PET-MAD-S 1.6 (machine-learned potential) predicts that CaRh3Ga2 in P6/mmm has a cell volume V of 102.8 Å³ and a number of atoms in the cell of 6.
r2SCAN meta-GGA gives CsRb3Ni2Bi4 in Amm2 a cell volume of 738.8 Å³, a number of formula units Z of 2 and a volume per atom of 36.94 Å³.
r2SCAN meta-GGA gives Ti3O5 in C2/m a volume of the unit cell of 346.9 Å³ and a number of formula units Z of 4.
optB86b-vdW predicts that Ge3SiS8 in P-4 has a cell volume of 276.7 Å³ and a number of formula units Z of 1.
r2SCAN meta-GGA gives TiNbNi in Fddd a unit cell volume of 725.3 Å³, a number of atoms in the cell of 48 and a volume per atom of 15.11 Å³.
OFR2 predicts that Ta4WRu3 in P4/mmm has a volume of the unit cell (Z = 1) of 126.6 Å³.
r2SCAN+D3(BJ) gives SnSSe in P2/m a unit cell volume (6 atoms) of 148.2 Å³.
MACE-MPA-0 (machine-learned potential) gives Ru3Co3Rh2 in Pmm2 a cell volume V of 103.1 Å³ and a number of formula units Z of 1.